| Formula | Space group | Method | Remark | Formation energy [eV per atom] |
|---|---|---|---|---|
| LuMoO4 | No. 13 | DFT-r2SCAN | - | -2.89 |
| CaLaIn2 | No. 123 | DFT-r2SCAN | - | -0.60 |
| GaTi3O6 | No. 2 | r2SCAN+U | - | -2.94 |
| zinc-blende BeSe | - | B3LYP | - | -1.01 |
| cubic CsPbCl3 | - | r2SCAN+rVV10, corrected for spin-orbit coupling | - | -1.75 |
| Nb2Mo2CN2 | No. 44 | SevenNet-0 (machine-learned potential) | - | -0.57 |
| Hg3Sb2At2 | No. 2 | r2SCAN+rVV10 | - | -0.10 |
| GePt2S4Se2 | No. 156 | SevenNet-0 (machine-learned potential) | doubtful: it includes the strain energy of another functional's geometry | -0.30 |
| InGa2N3 | No. 36 | DFT-HSE06 | - | -0.34 |
| BaWO3F2 | No. 4 | DFT-HSE06 | - | -2.93 |
| ordered ZrI1.5Br0.5 | No. 31 | r2SCAN+rVV10 | - | -1.15 |
| KAgCu2Br4 | No. 23 | DFT (LDA) | doubtful: it includes the strain energy of another functional's geometry | -0.78 |
| SrAu3Zn2 | No. 191 | PET-OMAD-S (machine-learned potential) | - | -0.46 |
| GdLa3O | No. 123 | DFT-r2SCAN | - | -1.23 |
| SrAu2Ga3 | No. 12 | DFT-r2SCAN | - | -0.49 |
| Li15Pb4 | I-43d | DFT-r2SCAN | - | -0.37 |